r2SCAN+rVV10 gives Rb3NaU3Se8 (C2/m) a convex hull distance ΔE_hull of 8 meV/atom, an E_coh per atom of 4.44 eV/atom, a ρ_calc of 5.48 g/cc and a formation energy E_f calculated with spin–orbit coupling (SOC) of -1.562 eV/atom.
HSE06 gives C12H15NO2 (P2_1) a computed minimum direct band gap of 5.28 eV and a computed band gap with SOC of 5.28 eV.
r2SCAN+rVV10 gives ScSi(001) [Cmcm] grown on LaB6(111) [Pm-3m] an interfacial work of separation of 1.87 J/m^2, a minimum interfacial distance of 2.02 Å and a contact potential of -0.17 eV.
r2SCAN gives ScPdZnGa (F-43m) a mean Bader atomic volume of scandium of 10.6 Å³, a mean Bader atomic volume of palladium of 20.9 Å³, a mean Bader atomic volume of zinc of 15.8 Å³ and a mean Bader atomic volume of gallium of 16.3 Å³.
r2SCAN gives Ni2Cu5Zn2 (Cm) an absorption cross section per unit volume of a small sphere in water from 400 to 700 nm of 20 μm²/μm³ and an absorption cross section per unit volume of a small sphere in water from 700 to 1350 nm of 3.9 μm²/μm³.
EAM (force field) gives MoPt2Au2 (P-3m1) a lowest zone-center optical phonon frequency (negative if imaginary) of 28.85 cm⁻¹.
r2SCAN gives Sr3Pd3Ga8 (Immm) a shortest Pd–Ga bond length of 2.56 Å, a shortest Sr–Pd bond length of 3.14 Å and a shortest Sr–Ga bond length of 3.20 Å.
r2SCAN gives ordered CaAuAs0.5P0.5 (P-6m2) a shortest Au–As bond length of 2.51 Å, a shortest Au–P bond length of 2.51 Å and a shortest Ca–Au bond length of 3.18 Å.
rVV10 predicts that RuPd3Co2Si3 (Amm2) (remark: doubtful: it includes the strain energy of another functional's geometry) has an E_f of -0.4 eV/atom.
r2SCAN predicts that RhPtSb2 (P-3m1) has a Rh-site field-gradient asymmetry parameter of 0.00, an electric field gradient V_zz at Sb of 7.23 ×10²¹ V/m², a Sb-site field-gradient asymmetry parameter of 0.00, a modulus of the antimony nuclear quadrupole coupling e²Qq/h of 94.9 MHz and a frequency of the uppermost Sb NQR line of 28.5 MHz.
r2SCAN gives Cu2MgSiS4 (Pmn21) a maximum phonon frequency of 550 cm⁻¹, a highest longitudinal-optic mode frequency at the Brillouin zone centre of 547 cm⁻¹, an average phonon frequency ⟨ω⟩ of 246 cm⁻¹, a Debye temperature from the mean phonon frequency of 472 K, a maximum phonon gap width Δω_max of 96 cm⁻¹ and a ZPE of 45.7 meV/atom.
r2SCAN+rVV10 gives TaSb2(001) [C2/m] grown on AlInN2(100) [Pmc2_1] [wurtzite (11-20)], lattice match 2 (remark: this method failed a lab check: work of separation) an interfacial work of separation of 2.51 J/m^2.